Simulation summary

BaY2CuO5 (Pnma) / r²SCAN+U / mean Cu spin moment together with the spin it induces in its surroundings: 1 μ_B
Ag2ZnSnTe4 (I-4), Zn on Ag's site, site 2a at 0 0 0, in the growth that favours it most / r²SCAN+rVV10 with HSE06 band edges / ΔHf (EF = E_VBM + Eg/2): 0.48 eV
Hf3Ir5B2 (P4/mbm) / r2SCAN / K0: 272 GPa
LaNiPuO6 (P-31c) / r²SCAN+U shifted to the HSE06 gap / theoretical energy difference ΔE (absorption onset minus band gap): 0.07 eV / E_onset (direct absorption, α = 10/μm): 2.90 eV / 589 nm absorption coefficient due to k-conserving transitions: 0.00 per μm / ideal solar cell efficiency η (thickness L = 0.5 μm, direct absorption): 7.4 %